1. AgPdAuO4 (Pmc21): r2SCAN cell volume V 211.7 Å³, number of atoms in the cell 14
2. CsKNa2Se2 (P21/m): r2SCAN cell volume V 377.1 Å³, number of formula units Z 2, volume per atom 31.42 Å³
3. HgO3Zn2 (C2/m, No. 12): MACE-MPA-0 (machine-learned potential) cell volume V 299.2 Å³, number of atoms in the cell 24
4. Cl3Mo (R-3c, No. 167): r2SCAN (remark: not the ground state) cell volume V (hexagonal axes) 545.5 Å³, number of formula units Z 6
5. CaPb2SSnTe3 (Pm, No. 6): MACE-MPA-0 (machine-learned potential) cell volume V (8 atoms) 262.4 Å³, volume per atom 32.79 Å³
6. Ba4SSe3 (Pmmm, No. 47): r2SCAN+D3(BJ)-ATM cell volume V 282.7 Å³, number of formula units Z 1
7. SeTe2 (P1, No. 1): vdW-DF-cx cell volume V 90.19 Å³, number of formula units Z 1
8. In3Ga2P5 (Cm): GFN1-xTB (tight binding) cell volume V 492.2 Å³, number of formula units Z 2, volume per atom 24.61 Å³
9. ZrPd2Ga (Fm-3m): HSE12 cell volume V (Z = 4) 262.6 Å³
10. Al5GaN6 (P31m): r2SCAN cell volume V 126.8 Å³, number of formula units Z 1
11. CuGaGeS4 (I-4): HSE06 cell volume V 286.7 Å³, number of formula units Z 2
12. Br4Cs2INW (I4mm, No. 107): HSE06 cell volume V 700.7 Å³, number of formula units Z 2, volume per atom 38.93 Å³
13. Ca2N2F (C2/c): r2SCAN cell volume V (Z = 4) 295.4 Å³
14. BrCs4FS (P21/m, No. 11): r2SCAN+rVV10 cell volume V 569.4 Å³, number of formula units Z 2, volume per atom 40.67 Å³
15. Al3N7Sc4 (R3m, No. 160): PBEsol cell volume V (hexagonal axes) 417.3 Å³, number of atoms in the cell 42
16. La3Ir5Si (C2/m): PBE cell volume V 684.4 Å³, number of atoms in the cell 36
17. IrNbNi (Pmmn, No. 59): r2SCAN cell volume V 85.32 Å³, number of atoms in the cell 6, volume per atom 14.22 Å³
18. Fe2Ni3V (P4/mmm, No. 123): PBEsol cell volume V 65.73 Å³, number of atoms in the cell 6, volume per atom 10.95 Å³
19. OS2Sn6Te3 (C2/m, No. 12): r2SCAN cell volume V 632.4 Å³, number of formula units Z 2
20. B3 NTi: r2SCAN cell volume V 96.32 Å³, number of formula units Z 4
21. Ag3Pt (Pm-3m, No. 221): r2SCAN cell volume V (4 atoms) 66.56 Å³
22. InPdTiZr (P4mm, No. 99): r2SCAN cell volume V (Z = 1) 74.52 Å³, volume per atom 18.63 Å³
23. As7In32P24Ru (P1, No. 1): r2SCAN+rVV10 cell volume V (Z = 1) 1651 Å³
24. CuPt-ordered AsGa2P: LDA cell volume V (hexagonal axes) 254.0 Å³, number of formula units Z 3, volume per atom 21.17 Å³
25. BiIn4Sb3 (Amm2, No. 38): LDA cell volume V (Z = 2) 552.0 Å³
26. PtS3Te3Zr2 (Cm, No. 8): LDA cell volume V (Z = 2) 407.5 Å³
27. RhCuAl2 (Fm-3m): r2SCAN cell volume V (16 atoms) 210.4 Å³, volume per atom 13.15 Å³
28. C3GeSi3Sn (Pmm2, No. 25): LDA cell volume V 107.3 Å³, number of atoms in the cell 8
29. Al3Nb2Ti3 (P63/mcm, No. 193): PET-MAD-S 1.6 (machine-learned potential) cell volume V 278.9 Å³, number of formula units Z 2
30. Pt2Ta3Ti3 (R32, No. 155): r2SCAN cell volume V (hexagonal axes) 394.6 Å³, number of atoms in the cell 24
31. Ga5AlN6 (R3): GFN1-xTB (tight binding) cell volume V (hexagonal axes, Z = 3) 462.5 Å³
32. K2NaNbSe4 (I-42m, No. 121): PET-OMat-S+D3(BJ) (machine-learned potential) cell volume V 456.4 Å³, number of atoms in the cell 16